Computed values

We ran r²SCAN on parafransoletite (Ca3Be2(HPO4)2(PO4)2·4H2O) and found that its effective electron mass at 3° to the a* axis is 0.50 mₑ, its m_e* at 2° from c is 0.53 mₑ and its conduction-band effective mass 5° off the ac-plane normal is 0.54 mₑ. When the (130) surface of Ta4SiC2 [Cmcm] (ending in Si over Ta) is calculated with r²SCAN, the outward relaxation of surface Si atoms relative to the slab center is 0.18 Å. We ran r²SCAN on the 119Sn Mössbauer spectrum of Ba3SnTa2O9 [P-3m1] and found that its tin isomer shift referenced to SnO2 or CaSnO3 is 4.29 mm/s, its electric quadrupole splitting at the tin nucleus is 0.24 mm/s, its main component V_zz of the EFG tensor at Sn is -2.87 ×10²¹ V/m² and its asymmetry parameter η of the Sn EFG tensor is 0.00. When C4H12I4N2 [P-1] is calculated with HSE06+D3, the first-shell H bond distance (max.) is 1.091 Å. We ran r²SCAN+rVV10 on Eu2MgZn [P4/mmm] and found that its rigidity modulus is 22 GPa and its Young's modulus (Y) is 53 GPa. When CdZnSe2 [Cm] is calculated with r²SCAN and r²SCAN+rVV10 (remark: signs depend on the cell's orientation), the electronic contribution to the Pockels coefficient r11 is -2.76 pm/V, the electronic contribution to the Pockels coefficient r42 is 2.15 pm/V, the electronic contribution to the Pockels coefficient r23 is 2.18 pm/V, the electronic contribution to the Pockels coefficient r31 is 1.65 pm/V, the electronic contribution to the Pockels coefficient r53 is 1.68 pm/V and the electronic contribution to the Pockels coefficient r33 is -1.45 pm/V. When SrCuAs [P63/mmc] is calculated with HSE, the magnetization M is 0.00 μB per atom. We ran HSE on AgCu2Bi [Pmmn] and found that its calculated bandgap is 0.00 eV.